Q: What does DFT (r2SCAN) give for hexagonal ThTe (space group P-6m2)?
A: The cell volume V (Z = 1) is 63.90 Å³ and the volume per atom is 31.95 Å³.

Q: What does r2SCAN+U give for triclinic MgNiW2O8 (space group P1)?
A: The cell volume V is 135.6 Å³, the number of atoms in the cell is 12 and the volume per atom is 11.30 Å³.

Task: estimate the PW91 result for L12 MnPd3 (space group Pm-3m).
Answer: cell volume V 60.56 Å³, number of formula units Z 1 and volume per atom 15.14 Å³

Task: estimate the DFT (r2SCAN) result for Nb2CN (space group P4/mmm).
Answer: cell volume V 44.88 Å³, number of atoms in the cell 4 and volume per atom 11.22 Å³

Q: What does DFT (r2SCAN) give for monoclinic Ta3AgSi (space group Cm)?
A: The cell volume V is 2693 Å³ and the number of atoms in the cell is 160.

Q: What does PET-MAD-S 1.6 (machine-learned potential) give for rhombohedral Al2PBi (space group R3m)?
A: The cell volume V (hexagonal axes) is 311.3 Å³ and the number of atoms in the cell is 12.

Task: estimate the r2SCAN+rVV10 result for rhombohedral SrSnTe2 (space group R-3m).
Answer: cell volume V (hexagonal axes) 418.3 Å³ and number of formula units Z 3

Task: estimate the PET-OMat-S+D3(BJ) (machine-learned potential) result for monoclinic MoSeS (space group C2/m).
Answer: cell volume V (Z = 8) 447.2 Å³

Task: estimate the hybrid DFT (HSE06) result for cubic ordered Cd0.9375Zn0.0625O (space group Im-3m).
Answer: cell volume V (64 atoms) 821.1 Å³ and volume per atom 12.83 Å³

Q: What does TPSS give for monoclinic Ag2B2Te3Se (space group C2)?
A: The cell volume V is 364.3 Å³ and the number of formula units Z is 2.

Q: What does r2SCAN+rVV10 give for cubic ScTe (space group Fm-3m)?
A: The cell volume V (Z = 4) is 201.2 Å³.

Q: What does PET-OMat-S (machine-learned potential) give for BaFe2SnO6 (space group P4/mmm)?
A: The cell volume V (10 atoms) is 123.3 Å³.

Q: What does DFT (r2SCAN) give for Sb3Se2S2 (space group C2/m)?
A: The cell volume V is 409.7 Å³ and the number of formula units Z is 2.

Q: What does r2SCAN+D4 give for telluronevskite (Bi3TeSe2)?
A: The cell volume V (Z = 2) is 383.5 Å³.

Q: What does r2SCAN+rVV10 give for rhombohedral La8Ge3Se5 (space group R-3m)?
A: The cell volume V (hexagonal axes) is 1408 Å³ and the number of formula units Z is 3.

Q: What does r2SCAN+rVV10 give for spinel Y2CdSe4 (space group Fd-3m)?
A: The cell volume V is 1594 Å³ and the number of formula units Z is 8.